First-principles data

## In2Al5As4Sb3 (R3m), +1.5% uniaxial strain along [0001]
SOGGA results
volume per atom: 27.0 Å³/atom